Calculated properties

Fe2CoAl (Immm) was studied in DFT-r2SCAN, where its net moment equals 6.43 μB/formula unit. Within r²SCAN+rVV10, TaVSbTe6 (P21/m, no. 11) is found to have a net moment of 0.00 μB/formula unit. (CH4N2)(C2N2S4) (P1, no. 1) was studied in r²SCAN+D3, where its net moment equals 0.00 μB/formula unit. Co4Pt5 (I4/mmm, no. 139) was studied in DFT-r2SCAN, where its net moment equals 10.04 μB/formula unit. inverse spinel NiAl2O4 (Imma, no. 74) was studied in r²SCAN+U, where its net moment equals 0.00 μB/formula unit. Within DFT-r2SCAN, ScZrCd2 (Pm-3m) is found to have a net moment of 0.53 μB/formula unit. Ca3C18F2 (Cm, no. 8) was studied in r²SCAN+rVV10, where its net moment equals 0.00 μB/formula unit. SrLaCuSbO6 (Pc) was studied in r²SCAN+U, where its net moment equals 0.00 μB/formula unit.